Calculated properties

Sc2Se2O6ClF [Pm] by r2SCAN -> crystal density 3.294 g/cm3, mean NN distance 1.827 angstrom, cell parameter a 4.927 angstrom, lattice parameter b 6.613 angstrom, unit cell dimension c 6.216 angstrom, β (conventional cell) 97.50 °
tetragonal Ba8ZrTi7O24 [I4mm, tetragonal] by r2SCAN -> crystal density 6.01 g/cm3